Computed values

We ran r2SCAN meta-GGA on SrPb2 (space group P-3m1) and found that its density is 7.918 g/cm³, its mean distance to the nearest neighbour is 3.188 Å, its lattice constant a is 4.810 Å, its lattice constant c is 5.255 Å and its mean distance from Sr to its 6 nearest neighbours is 3.397 Å. When BaB$_2$Te$_2$S$_6$ (space group P-1) is calculated with r2SCAN+rVV10, the elastic constant (C11) is 20.6 GPa, the elastic constant (C12) is 14.3 GPa, the elastic constant (C13) is 15.5 GPa, the elastic constant (C22) is 35.5 GPa, the elastic constant (C23) is 16.6 GPa and the elastic constant (C33) is 50.6 GPa. We ran SCAN+rVV10 on TiNi$_4$Pt (space group F-43m) and found that its volume is 12 Å³ per atom. We ran r2SCAN+rVV10 shifted to the HSE06 gap on C$_{11}$H$_{14}$BCoF$_4$ (space group Cc) and found that its refractive index at 589 nm (along b) is 1.69, its refractive index at 589 nm (at 7° from c) is 1.70 and its refractive index at 589 nm (nearly perpendicular to the bc plane) is 1.86. We ran HSEsol on Y$_2$AgSe(110) surface (space group Cmcm) (7.8 Å film) and found that its theoretical band gap is 0.0 eV. When Bi$_4$GeTe$_6$S (space group P-3m1) is calculated with r2SCAN+rVV10, the nearest neighbours (Ge–Te) is 2.99 Å, the nearest neighbours (Bi–S) is 3.02 Å and the nearest neighbours (Bi–Te) is 3.04 Å. When Im-3m W(111) on P63/mmc Co(0001) is calculated with r2SCAN+rVV10, the work of separation is 4.35 J/m², the shortest distance across is 2.46 Å and the contact potential is -0.764 eV. We ran SevenNet-0 (machine-learned potential) on IrAg$_2$Zn$_8$(001) surface (space group Immm) (17.0 Å film) and found that its surface energy is 0.8 J/m².